triclinic C7H5CuN5O3 (P-1) by r2SCAN+rVV10 → unit cell volume 433.9 Å³, number of atoms in the cell 42, volume per atom 10.33 Å³
trigonal InGa2P2Sb (P3m1) by PET-MAD-S 1.6 (machine-learned potential) → unit cell volume (Z = 1) 147.6 Å³
tetragonal CoNi2Cu (P4/mmm) by r2SCAN meta-GGA → unit cell volume (4 atoms) 43.05 Å³
tetragonal Ti3Rh2 (I4/mmm) by r2SCAN meta-GGA → unit cell volume 150.6 Å³, number of formula units Z 2
monoclinic SrCa4O5 (C2/m) by r2SCAN+rVV10 → unit cell volume (20 atoms) 285.8 Å³, volume per atom 14.29 Å³
tetragonal FeCoNi6 (P4/mmm) by DFT (PBE) → unit cell volume (8 atoms) 88.16 Å³
trigonal KNaPH (P3m1) by HISS → unit cell volume 92.44 Å³, number of atoms in the cell 4
hexagonal Pd3InSn2 (P-6m2) by r2SCAN meta-GGA → unit cell volume 123.1 Å³, number of atoms in the cell 6, volume per atom 20.51 Å³
monoclinic Ba3CrU2O9 (Cm) by r2SCAN+U → unit cell volume 464.4 Å³, number of formula units Z 2
Re2Be (I4/mmm) by DFT (PBE) → unit cell volume 76.86 Å³, number of formula units Z 2
triclinic KB2C4N (P1) by r2SCAN+rVV10 → unit cell volume (32 atoms) 410.2 Å³
cubic FeNi3S4 (P-43m) by r2SCAN meta-GGA (remark: doubtful) → unit cell volume (8 atoms) 136.6 Å³